r²SCAN predicts that rhombohedral Cu₂ZnIrO₆ (R3, #146) has an energy above the convex hull of 80 meV per atom, a crystal binding energy relative to isolated atoms of 4.21 eV/atom, a DOS at EF of 0.13 per eV per atom, a bare linear specific-heat coefficient γb of 3.1 mJ/(mol K²), a ρ_calc of 7.88 g cm⁻³ and a ΔHf (incl. SOC) of -0.877 eV/atom.

r²SCAN gives tetragonal La₂TiPd₉ (P4/mmm, #123) an energy above the convex hull of 21 meV per atom, a crystal binding energy relative to isolated atoms of 4.87 eV/atom, a DOS at EF of 0.26 per eV per atom, a bare linear specific-heat coefficient γb of 7.3 mJ/(mol K²) and a ρ_calc of 10.3 g cm⁻³.

PBEsol+DMFT gives the (11-20) facet of rhombohedral Hf₂ZrVN₄ (R3m, #160) (slab thickness = 4.7 Å) an electronic specific heat coefficient of 6.392 mJ/(mol K²).

r2SCAN+rVV10 gives orthorhombic BiSb (Imm2, #44) a crystal binding energy relative to isolated atoms of 2.68 eV/atom, a DOS at EF of 0.03 per eV per atom, a bare linear specific-heat coefficient γb of 0.14 mJ/(mol K²), a ρ_calc of 8.31 g cm⁻³ and a ΔHf (incl. SOC) of 0.028 eV/atom. In the lab, BiSb (R-3m) shows a density of 8.392 g/cm³ (284.15 K, specific gravity of Bi-Sb alloy).